We ran r²SCAN on monoclinic Li3Y2AcS6 [No. 12] and found that its cell volume is 532.6 Å³, its number of formula units Z is 2 and its volume per atom is 22.19 Å³.
When monoclinic Ce6CoBi2 [No. 14] is calculated with r²SCAN, the cell volume is 581.8 Å³ and the number of formula units Z is 2.
We ran PET-OMAD-S+D3(BJ) (machine-learned potential) on MgHgZn2Te4 [Aem2] and found that its cell volume is 949.4 Å³ and its number of formula units Z is 4.
When rhombohedral dititanium nitride (Ti2N) [No. 166] is calculated with GGA-PBE, the cell volume (hexagonal axes) is 113.3 Å³, the number of atoms in the cell is 9 and the volume per atom is 12.59 Å³.
When orthorhombic MnFe2CoNi8 [No. 25] is calculated with MACE-MPA-0 (machine-learned potential), the cell volume (12 atoms) is 135.2 Å³.
When LiTlS [P3m1] is calculated with N12, the cell volume is 71.17 Å³, the number of atoms in the cell is 3 and the volume per atom is 23.72 Å³.
When monoclinic Mg4ZrSiO8 [No. 12] is calculated with GGA-PBE, the cell volume (Z = 2) is 308.8 Å³ and the volume per atom is 11.03 Å³.
We ran GGA-PBEsol on rhombohedral ordered Cd0.5Hg0.5Se [No. 160] and found that its cell volume (hexagonal axes, 24 atoms) is 683.6 Å³.
We ran r2SCAN+D3(BJ) on monoclinic B7N4P3 [No. 8] and found that its cell volume is 328.7 Å³ and its number of formula units Z is 2.
When monoclinic H4FeMnO4 [No. 10] is calculated with LDA (remark: not the ground state), the cell volume (Z = 1) is 75.51 Å³.
When orthorhombic indium(II) telluride (InTe) [No. 71] is calculated with r2SCAN+rVV10, the cell volume is 236.3 Å³ and the number of atoms in the cell is 8.
We ran r2SCAN+rVV10 on hexagonal Mg3SiTe [No. 186] and found that its cell volume (Z = 4) is 514.2 Å³.
We ran r2SCAN+rVV10 on monoclinic Bi3O4Cl [No. 15] and found that its cell volume is 592.3 Å³ and its number of atoms in the cell is 32.
We ran r²SCAN on orthorhombic PrLuO3 [No. 63] and found that its cell volume (Z = 4) is 281.6 Å³.
When monoclinic rubidium tetrachloroaurate(III) (RbAuCl4) [No. 15] is calculated with optB88-vdW, the cell volume (Z = 4) is 685.9 Å³.
When cubic Li2AuGa [No. 216] is calculated with SCAN, the cell volume is 227.4 Å³, the number of formula units Z is 4 and the volume per atom is 14.21 Å³.
We ran PET-OMat-S (machine-learned potential) on Co3Ga [I4/mmm] and found that its cell volume is 91.50 Å³, its number of atoms in the cell is 8 and its volume per atom is 11.44 Å³.
When cubic indium monophosphide [No. 216] is calculated with vdW-DF-cx, the cell volume (Z = 4) is 209.6 Å³ and the volume per atom is 26.21 Å³.
We ran LDA on trigonal SrMgAu2Ge2 [No. 164] and found that its cell volume (6 atoms) is 121.4 Å³ and its volume per atom is 20.24 Å³.
When monoclinic gallium sesquioxide is calculated with GGA-PBEsol, the cell volume is 211.4 Å³ and the number of formula units Z is 4.
We ran LDA on monoclinic In3BAsSb3 [No. 6] and found that its cell volume is 221.8 Å³, its number of atoms in the cell is 8 and its volume per atom is 27.73 Å³.
When tetragonal SnGeTe2 [No. 123] is calculated with rSCAN, the cell volume is 117.9 Å³ and the number of formula units Z is 1.
We ran mBEEF on cubic HfAuCuIn [No. 216] and found that its cell volume is 276.9 Å³ and its number of formula units Z is 4.
We ran GGA-PBEsol on tetragonal ordered Hf0.5Ti0.5CuGe [No. 107] and found that its cell volume (12 atoms) is 179.4 Å³.
When rhombohedral ordered Cd0.5Hg0.5S0.5Se0.5 [No. 160] is calculated with LDA, the cell volume (hexagonal axes) is 310.8 Å³ and the number of atoms in the cell is 12.
We ran HSE on rhombohedral Nb6Pt7 [No. 166] and found that its cell volume (hexagonal axes) is 641.6 Å³, its number of formula units Z is 3 and its volume per atom is 16.45 Å³.
We ran HSE on hexagonal Lu2In [No. 194] and found that its cell volume is 160.3 Å³ and its number of atoms in the cell is 6.
When cubic Pd7Al [No. 225] is calculated with EAM (force field), the cell volume (Z = 4) is 477.8 Å³ and the volume per atom is 14.93 Å³.
We ran r2SCAN+D4 on orthorhombic ordered GeSe0.5S0.5 [No. 26] and found that its cell volume is 181.0 Å³ and its number of atoms in the cell is 8.
We ran MACE-MPA-0 (machine-learned potential) on orthorhombic HgZnSn2Sb4 [No. 39] and found that its cell volume is 1093 Å³ and its number of formula units Z is 4.
When orthorhombic NaLiCu2S2 [No. 44] is calculated with HSE, the cell volume is 399.7 Å³ and the number of formula units Z is 4.
When cubic Cs2ScRuO6 [No. 225] is calculated with LDA, the cell volume is 530.7 Å³ and the number of formula units Z is 4.